Computed values

Within r2SCAN+rVV10, K$_3$Hg$_4$F$_{12}$ (Pm) is found to have a magnetic moment of 0.00 μB/atom.